Formula, Symmetry, Theory, Result
K2PuS4Sn, "P2/m, monoclinic", r²SCAN+rVV10, hole mass (along a) 0.96 m_e; hole mass (along b) 2.6 m_e
TlMnCl4, Cccm, r²SCAN+U+rVV10, hole mass (along c) 0.90 m_e; hole mass (along a) 3.2 m_e; hole mass (along b) 39 m_e
AuLa3S7Si, "P6_3, hexagonal", DFT (r2SCAN), hole mass (in the ab plane) 26 m_e; hole mass (along c) 0.30 m_e
C12H8O2, P21/c, r²SCAN+rVV10, hole mass (along b) 3.0 m_e; hole mass (at 18° from c) 3.6 m_e; hole mass (at 18° from the normal to the bc plane) 23 m_e
Sr3Fe2O5, Cmmm, r²SCAN+U, hole mass (along a) 0.71 m_e; hole mass (along b) 3.5 m_e
C10H8N2S, "P-1, triclinic", r²SCAN+rVV10, hole mass (at 19° from b) 2.2 m_e; hole mass (at 28° from a) 4.5 m_e; hole mass (at 6° from the normal to the ab plane) 23 m_e
FrZnCmSe3, "Cmcm, orthorhombic", r²SCAN+rVV10, hole mass (along a) 0.35 m_e; hole mass (along c) 5.2 m_e; hole mass (along b) 6.2 m_e
C8H19AlCl2N2, "P2_1, monoclinic", r²SCAN+rVV10, hole mass (along b) 9.6 m_e; hole mass (along [10−1]) 11 m_e; hole mass (at 20° from [101]) 28 m_e
CdO2Rb2, "Pbcn, orthorhombic", DFT (r2SCAN), hole mass (along c) 5.0 m_e; hole mass (along b) 8.3 m_e; hole mass (along a) 18 m_e
OSr, "P6_3/mmc, hexagonal", DFT (r2SCAN), hole mass (in the ab plane) 3.1 m_e; hole mass (along c) 0.42 m_e
Cs4PbSnZn2, "Amm2, orthorhombic", DFT (r2SCAN), hole mass (along b) 0.81 m_e; hole mass (along a) 1.7 m_e; hole mass (along c) 3.3 m_e
P21/c clinopyroxene LiO6ScSi2, -, DFT (r2SCAN), hole mass (at 4° from c) 2.9 m_e; hole mass (along b) 9.1 m_e; hole mass (at 4° from the normal to the bc plane) 27 m_e
BiCuF6, "C2/m, monoclinic", r²SCAN+rVV10, hole mass (at 5° from [10−1]) 0.64 m_e; hole mass (at 13° from [101]) 6.7 m_e; hole mass (along b) 34 m_e
GaO4Sb, "Cmmm, orthorhombic", DFT (r2SCAN), hole mass (along a) 1.1 m_e; hole mass (along b) 1.7 m_e; hole mass (along c) 1.9 m_e
Br4EuGe, "C2, monoclinic", r²SCAN+rVV10, hole mass (along b) 8.5 m_e
Rb2(C6HO4Cl2)2(C6H2O4Cl2)·6H2O, "P-1, triclinic", r²SCAN+rVV10, hole mass (at 19° from the normal to the ab plane) 1.7 m_e; hole mass (at 19° from [110]) 4.6 m_e
Br2Hg5O4, "Ibam, orthorhombic", DFT (r2SCAN), hole mass (along b) 0.80 m_e; hole mass (along a) 2.8 m_e; hole mass (along c) 6.5 m_e
Na3NiO3, "P-1, triclinic", r²SCAN+U, hole mass (at 3° from b) 4.6 m_e; hole mass (at 2° from a) 17 m_e
C14H17FN2O2S, P21, r²SCAN+rVV10, hole mass (along b) 6.3 m_e; hole mass (along a) 10 m_e
PdPtS4, "C2/m, monoclinic", r²SCAN+rVV10, hole mass (at 18° from c) 1.3 m_e; hole mass (along b) 1.5 m_e; hole mass (at 18° from the normal to the bc plane) 2.0 m_e
LiAmW2O8, P2/c, DFT (r2SCAN), hole mass (at 20° from [101]) 9.7 m_e; hole mass (along b) 12 m_e
Rb3Au3Bi2, R-3m, r²SCAN+rVV10, hole mass (in the ab plane) 0.66 m_e; hole mass (along c) 0.32 m_e
Bi4O11V2, "Cm, monoclinic", DFT (r2SCAN), hole mass (along b) 1.4 m_e; hole mass (along [10−1]) 2.8 m_e; hole mass (along [101]) 4.7 m_e
Br6Cl2MnPb3, "C2/m, monoclinic", r²SCAN+U+rVV10, hole mass (at 16° from a) 1.2 m_e; hole mass (along b) 1.9 m_e; hole mass (at 16° from the normal to the ab plane) 5.6 m_e